Computed values

| Compound | Symmetry | System | Functional | Remark | Result |
|---|---|---|---|---|---|
| Zn<sub>2</sub>Ta<sub>2</sub>O<sub>7</sub> | C2/c | - | r2SCAN | - | zinc 3d occupation number per atom 9.9; centroid of the occupied Zn 3d PDOS (E<sub>VBM</sub> = 0) -3.93 eV; tantalum 5d occupation number per atom 2.4; centroid of the occupied Ta 5d PDOS (E<sub>VBM</sub> = 0) -3.50 eV; oxygen 2p occupation number per atom 5.0; centroid of the occupied O 2p PDOS (E<sub>VBM</sub> = 0) -2.43 eV |
| S_Si at the MoSi<sub>2</sub>(001)/Si(110) interface | - | 1.59×10¹⁴ per cm² | r2SCAN | the contact is strongly strained; an idealized interface; this method failed its lab check | relative energy E<sub>rel</sub> on an interior Si lattice site (main interface site taken as zero) 1.96 eV; E<sub>rel</sub> of an interstitial in bulk Si vs. the main interface site 1.94 eV; relative energy when substituting for Si in the 5th Si atomic layer (main interface site = 0) 1.79 eV; ΔE (substituting for Si in Si atomic layer 2, relative to the main interface site) 0.53 eV; total energy with the impurity replacing Si in the first atomic layer of Si minus that with it at the main interface site 0.00 eV; energy of an interstitial at the interface relative to the main interface site 0.11 eV |
| Hf<sub>3</sub>TaCN<sub>3</sub> | P3m1 | - | HSE06 | - | computed band gap 0.00 eV |
| HgPuV<sub>2</sub>O<sub>8</sub> | C2/m | - | r2SCAN+U | - | electric field gradient V<sub>zz</sub> at V 1.83 ×10²¹ V/m²; η of the EFG at V 0.06; modulus of the vanadium nuclear quadrupole coupling e²Qq/h 2.30 MHz; position of the highest-frequency peak in the vanadium NQR spectrum 0.492 MHz |
| SmIrSi3 | I4mm | - | r2SCAN | - | unscreened Drude plasma energy 4.15 eV; smallest principal Drude plasma energy ħω_p 4.00 eV; lowest volume plasmon energy E<sub>p</sub> 17.71 eV; solar absorptivity of the opaque material 44 %; luminous transmittance T<sub>lum</sub> for a 10 nm thin film 21 %; width of the hyperbolic region 0.00 eV |
| Hf<sub>4</sub>PdAg | P4/mmm | - | r2SCAN | - | r2SCAN logarithmically averaged phonon energy ħω_log 9.6 meV; clean-limit London penetration depth (r2SCAN) 67 nm; clean-limit coherence length (r2SCAN) 326 nm; Fermi-surface variation of the superconducting energy gap Δ calculated with r2SCAN 152 %; λ⟨ω²⟩ (r2SCAN) 73 meV² |
| Zr<sub>4</sub>Ti<sub>2</sub>MoBi | Amm2 | - | r2SCAN | - | D<sub>calc</sub> 7.634 g cm⁻³; avg. NN distance r<sub>NN</sub> 2.885 Å; unit-cell edge length a 4.680 Å; cell length b 7.234 Å; c-axis length 9.837 Å; mean Mo-site bond distance (CN = 14) 3.217 Å |
| GaAl<sub>2</sub>N<sub>2</sub>Sb | P2<sub>1</sub> | on the lattice of GaAl2N2As | r2SCAN | - | avg. NN distance r<sub>NN</sub> 1.999 Å; mean Sb-site bond distance (CN = 4) 2.594 Å |
| CuInHfS<sub>4</sub> | Imma | V<sub>Hf</sub>, in the growth that favours it most | r2SCAN with HSE06 band edges | further charges may be stable | formation energy at the VBM for charge state +2 1.84 eV; formation energy at the VBM for charge state +1 2.17 eV; formation energy at the VBM for charge state 0 2.59 eV; formation energy at the VBM for charge state -1 4.12 eV; formation energy at the VBM for charge state -2 4.25 eV; formation energy at the VBM for charge state -3 5.48 eV |
| La2YPt4Ga3 | P-4m2 | - | r2SCAN | - | DOS(E<sub>F</sub>) (with SOC) 0.58 per eV per atom |
| Nb<sub>3</sub>Ir<sub>4</sub>Ga | P4/mmm | - | r2SCAN | - | bulk elastic modulus 271 GPa |
| triclinic C₇H₉CoNO₇ | P-1 | - | r2SCAN+U+rVV10 | - | distance to the convex hull 128 meV per atom; D<sub>calc</sub> 2.12 g cm⁻³ |